| formula | symmetry | system | theory | thermopower S with 1e+18 carriers/cm³ at 900 K [μV/K] | thermopower S with 1e+19 carriers/cm³ at 900 K [μV/K] | thermopower S with 1e+20 carriers/cm³ at 900 K [μV/K] | thermopower S with 1e+21 carriers/cm³ at 900 K [μV/K] |
|---|---|---|---|---|---|---|---|
| tetragonal Na2 O12 P4 Sr1 | P4/nbm, #125 | holes | r2SCAN with spin–orbit coupling | 769 | 571 | 374 | 188 |